DFT results

According to DFT-r2SCAN, orthorhombic La2Ru2Cu (space group Immm) has an average QTAIM atomic volume of La of 21.5 Å³, an average QTAIM atomic volume of Ru of 22.2 Å³ and an average QTAIM atomic volume of Cu of 17.4 Å³.
At the DFT-r2SCAN level, orthorhombic Ni6Zn5Si (space group Immm) shows an average QTAIM atomic volume of Ni of 11.8 Å³, an average QTAIM atomic volume of Zn of 11.1 Å³ and an average QTAIM atomic volume of Si of 11.1 Å³.